First-principles data

CdZn4O5 in No. 139 was studied in SevenNet-0 (machine-learned potential), where its volume of the conventional unit cell equals 220.1 Å³, its number of formula units Z equals 2 and its volume per atom equals 11.01 Å³. Cs6Si2OS6 in No. 14 was studied in r²SCAN+rVV10, where its volume of the conventional unit cell equals 957.9 Å³, its number of formula units Z equals 2 and its volume per atom equals 31.93 Å³. SrCaTi2O6 in No. 107 was studied in rigid-ion Morse (force field) (remark: doubtful), where its volume of the conventional unit cell equals 234.9 Å³ and its number of formula units Z equals 2. calcium polonide (CaPo) in No. 225 was studied in r²SCAN+rVV10, where its volume of the conventional unit cell (8 atoms) equals 274.9 Å³ and its volume per atom equals 34.36 Å³. Mg3ZnO4 in R-3m was studied in PET-OMat-S (machine-learned potential), where its volume of the conventional unit cell (hexagonal axes) equals 234.8 Å³ and its number of formula units Z equals 3. Within DFT (r2SCAN), Zr5B4 in Pnma is found to have a volume of the conventional unit cell of 532.8 Å³ and a number of formula units Z of 4. CrGeO4 in No. 109 was studied in CHGNet 0.3.0 (machine-learned potential), where its volume of the conventional unit cell (24 atoms) equals 238.0 Å³. Within r²SCAN+rVV10, Li3Ba2USe6 in C2/m is found to have a volume of the conventional unit cell (24 atoms) of 661.7 Å³ and a volume per atom of 27.57 Å³. Within r²SCAN+D4, C2H12N12O4 in C2/c is found to have a volume of the conventional unit cell (120 atoms) of 1074 Å³. Within r²SCAN+U, Li3Ni(BO3)2 in No. 2 is found to have a volume of the conventional unit cell (24 atoms) of 234.0 Å³. Within hybrid DFT (HSE06), BaCaIn4Se8 in No. 70 is found to have a volume of the conventional unit cell of 6722 Å³ and a number of formula units Z of 16. Pb2CuF6 in No. 4 was studied in DFT (r2SCAN), where its volume of the conventional unit cell equals 286.4 Å³ and its number of formula units Z equals 2.